r²SCAN run on Sr3TeO6 [P-1, triclinic] finished: distance to the next valence band = 0.00 eV
r²SCAN+rVV10 with HSE06 band edges run on R-3m GeSb2Te4(0001) deposited on P63/mmc CuAlO2(10-10) finished: valence offset (film less substrate) = 1.46 eV